PBE0 run on A-lanthana, nitrogen–silicon complex (N_{O}–Si_{La}) (remark: N_O–Si_La(+5) may not be converged; N_O(+4) may not be converged) finished: complex binding energy (N_{O}^{••••} + Si_{La}^{•} -> (N_{O}-Si_{La})^{•••••}, positive if bound) = 0.73 eV
DFT-HSE06 run on Sc6Bi5Sb (C2/m) finished: calculated band gap with SOC = 0.00 eV
DFT-HSE06 run on amorphous Si2N2O, Re on Si's site, mean over sites (remark: this method missed its lab check in oxides; a learned potential made the glass) finished: vertical defect level above Ev, charge state +1 to 0 = 2.38 eV, vertical trap depth below the conduction band edge for q = +1 → 0 = 2.40 eV, vertical defect level above Ev, charge state 0 to +1 = 0.56 eV, vertical trap depth below the conduction band edge for q = 0 → +1 = 4.22 eV, vertical defect level above Ev, charge state 0 to -1 = 3.64 eV, vertical trap depth below the conduction band edge for q = 0 → -1 = 1.05 eV
DFT-r2SCAN run on ThAsSe (P4/nmm) finished: real permittivity ε′ at 633 nm = 5.0, ε″(633 nm) = 4.0
DFT-r2SCAN run on Sr2MgIr3As4 (P-4m2) finished: g(EF) = 0.48 per eV per atom
r2SCAN+rVV10 run on KTlCd2Cl6 (C2/c) finished: mean atoms-in-molecules (AIM) basin volume for K = 20.8 Å^3, mean atoms-in-molecules (AIM) basin volume for Tl = 28.2 Å^3, mean atoms-in-molecules (AIM) basin volume for Cd = 18.2 Å^3, mean atoms-in-molecules (AIM) basin volume for Cl = 31.1 Å^3
DFT-HSE06 run on Ca2Ag2SeTeF2 (P4mm) finished: lowest ω_opt(Γ) (< 0 if imaginary) = 49.64 cm⁻¹
r2SCAN+rVV10 run on hexagonal Hf(0001)/trigonal HfS2(0001) junction finished: minimum distance across the interface d_min = 2.45 angstrom, dipole potential step across the interface = -0.51 eV
DFT-r2SCAN run on VMnCo4Si2 (R-3m), (01-18) surface plane finished: DFT-r2SCAN OH adsorption energy = -1.11 eV, E_ads(Cl) from r2SCAN = -2.07 eV, r2SCAN adsorption energy of Cl relative to that of OH = -0.962 eV
r2SCAN + SOC run on HgCd3Se4 (P-43m), holes (remark: The undoped crystal's own electrons and holes change the coefficient by 10 μV/K or more up to 10¹⁸ per cm³ at 600 K and up to 10¹⁹ at 900 K, and the second set's often at heavier doping and lower temperature too. Those values, of which some even have their sign reversed, hang on the gap, and on giving electrons and holes the same relaxation time. r2SCAN usually makes a gap too narrow. HSE06 gives these bands a gap of 0.94 eV) finished: Seebeck coefficient at 300 K and a carrier concentration of 1e+18 cm⁻³ = 501 uV/K, Seebeck coefficient at 300 K and a carrier concentration of 1e+19 cm⁻³ = 305 uV/K, Seebeck coefficient at 300 K and a carrier concentration of 1e+20 cm⁻³ = 134 uV/K, Seebeck coefficient at 300 K and a carrier concentration of 1e+21 cm⁻³ = 48 uV/K
DFT-PBEsol run on BeCd2O3 (Imm2), -2.4% biaxial strain in the (001) plane, other dimensions held finished: lowest ω_opt(Γ) (< 0 if imaginary) = 53.04 cm⁻¹
r2SCAN+rVV10 run on Cs2TaI6 (Fm-3m) finished: hole effective density of states (Nv) at 300 K = 2.6e+20 per cm³, separation of the two highest valence bands in the VBM spin channel = 1.30 eV, E_VBM − E_VBM(opposite spin) = 1.26 eV
vdW-DF-cx run on MnCu2Ag2ZnAl2 (P4mm), 1:1 superlattice finished: DOS near EF (about ±0.4 eV) = 0.363 states/eV per atom, near-EF spin polarization = -23.15 %, maximum local spin moment = 3.350 Bohr magnetons
DFT-r2SCAN run on FeNi2PtN (P4/mmm) finished: electric field gradient Vzz at Fe = -5.15 ×10²¹ V/m², asymmetry parameter of the electric field gradient at Fe = 0.00, electric field gradient Vzz at Ni = -0.74 ×10²¹ V/m², asymmetry parameter of the electric field gradient at Ni = 0.57, absolute value of eQV_zz/h at the nickel nucleus = 2.90 MHz, highest-frequency Ni NQR line = 1.53 MHz
HSE06 + SOC run on YWB4 (Pbam), electrons finished: Seebeck coefficient at 600 K and a carrier concentration of 1e+18 cm⁻³ = -140 uV/K, Seebeck coefficient at 600 K and a carrier concentration of 1e+19 cm⁻³ = -420 uV/K, Seebeck coefficient at 600 K and a carrier concentration of 1e+20 cm⁻³ = -270 uV/K, Seebeck coefficient at 600 K and a carrier concentration of 1e+21 cm⁻³ = -98 uV/K
DFT-r2SCAN run on TmAgPb (P-62m) finished: modulus of rigidity (G) = 35.2 GPa, E = 91.5 GPa, Poisson coefficient = 0.30, calculated density = 11.2 g cm⁻³, hydrostatic bulk modulus = 76.3 GPa, elastic anisotropy index Aᵁ = 0.22